Calculated properties

Calculations on Pd2AsTe (P2_1/c) with r2SCAN, harmonic, at constant volume yield a harmonic phonon specific heat Cph at 298 K using the r2SCAN functional of 96.8 J/(mol K).

Calculations on LiSc2O3 (Cmcm) with r2SCAN, harmonic, at constant volume yield a harmonic phonon specific heat Cph at 298 K using the r2SCAN functional of 117.0 J/(mol K).

With r2SCAN+rVV10, harmonic, at constant volume, we obtain for Tl2PdAs4Se6S2 (P-1) a harmonic phonon specific heat Cph at 298 K using the r2SCAN functional of 354 J/(mol K).

Calculations on LiInSi2O6 (C2/c) with r2SCAN+rVV10, harmonic, at constant volume yield a harmonic phonon specific heat Cph at 298 K using the r2SCAN functional of 164 J/(mol K).

With r2SCAN+rVV10, harmonic, at constant volume, we obtain for SrCu2O4 (I4_1/a) a harmonic phonon specific heat Cph at 298 K using the r2SCAN functional of 133.0 J/(mol K).

Calculations on Ag6GeO4(SO4) (I4_1/amd) with r2SCAN, harmonic, at constant volume yield a harmonic phonon specific heat Cph at 298 K using the r2SCAN functional of 314 J/(mol K).

With r2SCAN, harmonic, at constant volume, we obtain for SrBeBiH (R-3m) a harmonic phonon specific heat Cph at 298 K using the r2SCAN functional of 72.8 J/(mol K).

With r2SCAN+rVV10, harmonic, at constant volume, we obtain for Cu2MgIn2S5 (C2221) a harmonic phonon specific heat Cph at 298 K using the r2SCAN functional of 226 J/(mol K).

With r2SCAN, harmonic, at constant volume, we obtain for Fe2Ni5Ga (P4/mmm) a harmonic phonon specific heat Cph at 298 K using the r2SCAN functional of 184.0 J/(mol K).

With r2SCAN, harmonic, at constant volume, we obtain for Ba2Sc8Ni7Sb8S2 (P-4m2) a harmonic phonon specific heat Cph at 298 K using the r2SCAN functional of 632 J/(mol K).

Calculations on K2ZnZrSe3S (Pm) with r2SCAN+rVV10, harmonic, at constant volume yield a harmonic phonon specific heat Cph at 298 K using the r2SCAN functional of 190.4 J/(mol K).

Calculations on Sc3GeSe2 (Immm) with r2SCAN, harmonic, at constant volume yield a harmonic phonon specific heat Cph at 298 K using the r2SCAN functional of 140.4 J/(mol K).

With r2SCAN+rVV10, harmonic, at constant volume, we obtain for Ba2BiF2 (I4/mmm) a harmonic phonon specific heat Cph at 298 K using the r2SCAN functional of 118.5 J/(mol K).

Calculations on n = 3 Ruddlesden–Popper Sr4Ti3O10 with r2SCAN, harmonic, at constant volume yield a harmonic phonon specific heat Cph at 298 K using the r2SCAN functional of 343 J/(mol K).

With r2SCAN, harmonic, at constant volume, we obtain for MgZn2P2 (P-3m1) a harmonic phonon specific heat Cph at 298 K using the r2SCAN functional of 114.5 J/(mol K).

With r2SCAN+rVV10, harmonic, at constant volume, we obtain for TlP5 (Pmc21) a harmonic phonon specific heat Cph at 298 K using the r2SCAN functional of 129.0 J/(mol K).

Calculations on HfZr5N4 (C2/m) with r2SCAN, harmonic, at constant volume yield a harmonic phonon specific heat Cph at 298 K using the r2SCAN functional of 206 J/(mol K).

With r2SCAN, harmonic, at constant volume, we obtain for Ni4AlSi3 (R3) a harmonic phonon specific heat Cph at 298 K using the r2SCAN functional of 175.2 J/(mol K).

Calculations on MgO2 (Pa-3) with r2SCAN, harmonic, at constant volume yield a harmonic phonon specific heat Cph at 298 K using the r2SCAN functional of 53.1 J/(mol K).

Calculations on Ta2O5 (C2/c) with r2SCAN, harmonic, at constant volume yield a harmonic phonon specific heat Cph at 298 K using the r2SCAN functional of 133.0 J/(mol K). Experimentally, Ta2O5 (phase not stated) has a heat capacity of 135.1 J/(mol K) (298 K).

Calculations on Ag3Sb (P6_3/mmc) with r2SCAN, harmonic, at constant volume yield a harmonic phonon specific heat Cph at 298 K using the r2SCAN functional of 98.4 J/(mol K). Measurements on Ag3Sb (phase not stated) find a heat capacity of 103 J/(mol K) (290 to 373 K, mean over 17-100 C).

Calculations on Zr2Te (Pnma) (element: Te) with r2SCAN, harmonic, at constant volume yield a harmonic phonon specific heat Cph at 298 K using the r2SCAN functional of 71.4 J/(mol K).

With r2SCAN, harmonic, at constant volume, we obtain for K2Sb4O11 (C2/m) a harmonic phonon specific heat Cph at 298 K using the r2SCAN functional of 318 J/(mol K).

With r2SCAN, harmonic, at constant volume, we obtain for CaNiCo2O6 (Cm) a harmonic phonon specific heat Cph at 298 K using the r2SCAN functional of 172 J/(mol K).